Computed values

With r²SCAN, we obtain for Li₃Pt₂In₃ (#160) an average volume of lithium atoms by Bader partitioning of 3.6 Å³, an average volume of platinum atoms by Bader partitioning of 29.6 Å³ and an average volume of indium atoms by Bader partitioning of 21.5 Å³. Calculations on CsInRu(CN)6 (F-43m) with r²SCAN yield a cell volume per atom of 21 Å³ per atom.